DFT results

PET-MAD-S 1.6 (machine-learned potential) predicts that Li3InAl2Te6 (I-4) (remark: without LO-TO splitting) has a highest zone-center phonon of 347 cm⁻¹.
r2SCAN meta-GGA predicts that Mg2ScS3 (P-3m1) has a calculated band gap of 0.00 eV.
r2SCAN meta-GGA gives YPt4B (P6/mmm) a states at Fermi level with spin-orbit coupling of 0.34 per eV per atom and a cohesive energy with spin-orbit coupling of 5.95 eV/atom.
GGA-PBEsol gives LaIrSbO6 (P-31c) a density of states within about 0.4 eV of the Fermi level of 0.487 states/eV per atom, a spin polarisation near the Fermi level of -39.58 %, a largest spin moment on one atom of 0.621 μB and an energy relative to the P312 order of 0.367 meV/atom.
r2SCAN+rVV10 gives C10H21Cl2N3OPt (P-1) a formation energy of -0.27 eV per atom.
r2SCAN+SOC gives mobile holes (h⁺) in Ca4MgF10 (I4/m) a highest power factor over relaxation time (300 K) of 27 ×10¹⁰ W/(m K² s), a highest power factor over relaxation time (600 K) of 44 ×10¹⁰ W/(m K² s) and a highest power factor over relaxation time (900 K) of 48 ×10¹⁰ W/(m K² s).
r2SCAN meta-GGA predicts that Ca2Co(CN)2 (Ibam) has a magnetic moment of 0.04 μB per atom.
r2SCAN+SOC predicts that VRhPt (C2/m) has a magnetic anisotropy constant of 0.59 MJ/m³ and a magnetic anisotropy energy of 0.16 meV per magnetic atom.
rMS-RPBEl gives Cu2PS4 (I-42m) a density of states within about 0.2 eV of the Fermi level of 0.950 states/eV per atom.
r2SCAN meta-GGA predicts that Hf2ZrN4 (Cmcm) has an energy above hull of 0.0 meV/atom, a cohesive energy of 7.22 eV/atom, a density of 9.99 g/cm³ and a formation energy with spin-orbit coupling of -1.855 eV/atom.
GGA-PBEsol predicts that Al4InGaP4As2 (Cm) has a formation energy of -0.44 eV per atom.
r2SCAN+rVV10 gives ordered K0.75Na0.25Se (Immm) an energy above hull of 61 meV/atom, a cohesive energy of 2.87 eV/atom and a density of 2.95 g/cm³.
r2SCAN meta-GGA predicts that Ba3CaZn3 (Cmcm) has an interband ε2 (3 eV) of 4.0 and an interband ε2 (5 eV) of 3.3.
HSE12 gives ZnInAlSeTe3 (P1) a lowest optical phonon at the zone centre (negative if imaginary) of 61.26 cm⁻¹.
r2SCAN+rVV10 gives Fm-3m YB12(110) on Fd-3m Lu2Sn2O7(110) a shortest distance across of 1.38 Å and an interface dipole of -0.83 eV.
r2SCAN+rVV10 predicts that FeO4 (I-42m) (under 6 GPa) has a volume of 10.7 Å³ per atom.
r2SCAN+rVV10 gives TlGeCl3 (Pc) a magnetic moment of 0.00 μB per atom.
r2SCAN+rVV10 with HSE06 band edges gives the TiO2(101) [I4_1/amd]/K2HgO2(110) [I4/mmm] heterojunction a valence offset (film less substrate) of -0.380 eV and a conduction offset (film less substrate) of -0.0744 eV.
r2SCAN meta-GGA gives La3NiSn3Ge2 (P-62m) a states at the Fermi level per eV per atom of its element (Ge 4p) of 0.35.
r2SCAN meta-GGA predicts that ZrRhAs (Pnma) has an electrons per atom (filled shells, Zr 4d) of 3.1, a band centre from the Fermi level (filled shells, Zr 4d) of -2.78 eV, an electrons per atom (filled shells, Rh 4d) of 8.3, a band centre from the Fermi level (filled shells, Rh 4d) of -2.89 eV, an electrons per atom (filled shells, As 4s) of 1.5 and a band centre from the Fermi level (filled shells, As 4s) of -12.43 eV.
Boltzmann equation in r2SCAN predicts that BeZnSi2As4 (I-4) has a ratio of the best direction's lattice thermal conductivity to the worst's at 300 K by the Boltzmann equation in r2SCAN of 1.11, a lattice thermal conductivity in its worst direction at 300 K by the Boltzmann equation in r2SCAN of 36.43 W/(m K), a mean width of the phonons, as a share of their frequency, in r2SCAN at 300 K of 0.4 % and a mean lattice thermal conductivity at 300 K by the Boltzmann equation in r2SCAN of 39.09 W/(m K).
BLYP+D3 predicts that Na2MgGeS4 (I-42m) has an elastic constant C13 of 10.90 GPa, an elastic constant C33 of 99.23 GPa, an elastic constant C44 of 7.79 GPa, a Poisson's ratio (Hill average) of 0.327, a longitudinal speed of sound in a polycrystal of 4.355 km/s and a transverse speed of sound in a polycrystal of 2.210 km/s.
r2SCAN+rVV10 gives RbPaOS2 (P21/m) an electron mass (along b) of 17 m_e and an electron mass (at 3° from c) of 19 m_e.
r2SCAN meta-GGA gives Tl2Cr2VSe6 (C2/m) a magnetisation of 0.31 T and a spin polarisation at Fermi level of 77 %.